DFT results

HSE06+D3 run on BaHfI₆ (P312, #149) finished: unit cell volume (8 atoms) = 352.0 Å³
PBE+D3(BJ) run on W3ReS2Se6 (P3m1) finished: conventional cell volume (12 atoms) = 228.2 Å³
vdW-DF3-opt2 run on 1T-silicon ditelluride finished: volume of the unit cell (Z = 1) = 82.02 Å³
PBEsol run on α-sodium molybdate finished: conventional cell volume (Z = 8) = 750.2 Å³, volume per atom = 13.40 Å³
PBE0 run on L12 YPt3 (Pm-3m) finished: cell volume V (Z = 1) = 68.32 Å³, volume per atom = 17.08 Å³
r2SCAN+U run on Cu2MoO5 (C2/m) finished: unit cell volume (32 atoms) = 428.8 Å³
HISS run on MnGa₃ (Fmmm, #69) finished: volume of the unit cell (Z = 4) = 268.7 Å³
r2SCAN run on Y₄Ag₂In₅ (P2/m, #10) finished: cell volume = 274.9 Å³, number of atoms in the cell = 11
SCAN run on GaBP2 (P-4m2) finished: conventional cell volume (4 atoms) = 62.20 Å³, volume per atom = 15.55 Å³
PBEsol run on LaCuSi (P6̄m2, #187) finished: conventional cell volume (Z = 1) = 61.95 Å³
WC run on Ca₂MgSe₃ (P3̄m1, #164) finished: unit cell volume (Z = 1) = 141.8 Å³
PBE run on gallium antimonide (GaSb) finished: conventional cell volume = 239.9 Å³, number of formula units Z = 4
revTPSS run on WGaSe₄ (C2/m, #12) finished: unit cell volume (Z = 4) = 514.4 Å³
r2SCAN+rVV10 run on KCaPSe4 (P21/m) finished: unit cell volume (14 atoms) = 389.2 Å³
r2SCAN run on NaAgZnSiTe4 (I-4) finished: unit cell volume = 502.8 Å³, number of formula units Z = 2, volume per atom = 31.42 Å³
optB86b-vdW run on rock-salt ThN (Fm-3m) finished: volume of the conventional unit cell (Z = 4) = 137.0 Å³
PET-MAD-S 1.6 (machine-learned potential) run on In5AsSb4 (R-3m) finished: unit cell volume (hexagonal axes) = 811.4 Å³, number of formula units Z = 3, volume per atom = 27.05 Å³
PET-OMat-S (machine-learned potential) run on Co2Ni2Al3In (I4mm) finished: unit cell volume (16 atoms) = 204.4 Å³, volume per atom = 12.77 Å³
r2SCAN+SOC run on RhAu₂Zn₃ (P4/mmm, #123) finished: unit-cell volume (6 atoms) = 88.65 Å³
r2SCAN+U+rVV10 run on MgVCl₄ (P2/m, #10) finished: conventional cell volume (Z = 1) = 130.9 Å³, volume per atom = 21.81 Å³
PBEsol run on V₇Ni (Im3̄m, #229) finished: unit cell volume (Z = 2) = 200.1 Å³
r2SCAN run on SnSeO₅ (C2/c, #15) finished: volume of the unit cell (Z = 4) = 402.5 Å³, volume per atom = 14.38 Å³
MACE-MPA-0 (machine-learned potential) run on Mg₃WN₄ (C2/m, #12) finished: unit-cell volume = 409.3 Å³, number of atoms in the cell = 32
r2SCAN+rVV10 run on C₁₃H₁₉ClGeN₂ (P1̄, #2) finished: unit cell volume = 656.6 Å³, number of formula units Z = 2
r2SCAN run on Heusler Pd₂MnGe (Fm3̄m, #225) finished: volume of the unit cell = 236.8 Å³, number of formula units Z = 4
TM run on Pd4PtAg4 (I4/mmm) finished: cell volume = 280.0 Å³, number of atoms in the cell = 18
PBEsol run on In₃Al₂P₄Sb (R3m, #160) finished: cell volume V (hexagonal axes, 30 atoms) = 751.8 Å³
r2SCAN run on Pd6GaAl2 (P42/mnm) finished: unit-cell volume = 259.7 Å³, number of formula units Z = 2
r2SCAN+U+rVV10 run on Na2Ni(SeO4)2·2H2O (P-1) finished: volume of the unit cell (19 atoms) = 197.6 Å³, volume per atom = 10.40 Å³
LDA run on rock-salt InP (Fm-3m) finished: cell volume = 160.1 Å³, number of atoms in the cell = 8
r2SCAN run on CoNiSi (Pnma) finished: volume of the conventional unit cell = 125.7 Å³, number of formula units Z = 4
MACE-MPA-0 (machine-learned potential) run on In₂GaAlP₂As₂ (Cm, #8) finished: volume of the unit cell = 400.3 Å³, number of formula units Z = 2